- orthorhombic dicalcium ruthenate (Pbca): r2SCAN Ca-projected mean phonon frequency 223 cm-1, Ru-projected mean phonon frequency 244 cm-1, O-projected mean phonon frequency 409 cm-1
- monoclinic Y4AgSe2S (P2/m): r2SCAN second-order elastic constant C46 20.3 GPa
- orthorhombic Ta2NbV3Mn6 (Cmmm): r2SCAN formation energy from the elements -0.08 eV/atom
- Ti2Se (P63/mmc): PBEsol lowest Γ-point phonon frequency excluding acoustic modes (imaginary reported as negative) 97.41 cm-1
- orthorhombic SrIrAs2 (Cmcm): r2SCAN ρλ along the worst axis 46.6 ×10⁻¹⁶ Ω m²
- monoclinic K2CeInCl8 (P2/m): r2SCAN+U In–Cl nearest-neighbor distance 2.43 Å, Ce–Cl nearest-neighbor distance 2.70 Å, K–Cl nearest-neighbor distance 3.02 Å
- orthorhombic Hf2NiB2 (Cmmm): r2SCAN plasma energy ħω_p 3.85 eV, √⟨v_F²⟩ 4.12 ×10⁵ m/s, bulk resistivity × electron mean free path 14.5 ×10⁻¹⁶ Ω m², minimum plasma energy ħω_p 2.23 eV, maximum plasma frequency 4.81 eV, ρλ product along the best axis 9.72 ×10⁻¹⁶ Ω m²
- Cu2ZnSiS4(110)/CdZnTe2(001) [zincblende (100)] interface: r2SCAN+rVV10 work of separation per unit area 0.336 J/m², shortest interatomic distance across the interface 2.39 Å, interfacial dipole shift 0.0250 eV